DFT results

| crystal | space group | functional | result |
|---|---|---|---|
| GaCr | Fd-3m | r²SCAN+rVV10 | formation energy 0.1 eV per atom |
| Cr2MnNa3S6 | C2/m | DFT (r2SCAN) | energy above the convex hull 18 meV/atom; E_coh 3.81 eV per atom; density ρ 3.22 g cm⁻³ |